DFT results

r2SCAN predicts that RbNa₂GeF₈ in P2/m has a hole effective mass at 15° from the c axis of 15 mₑ and a hole effective mass at 15° from the normal to the bc plane of 28 mₑ.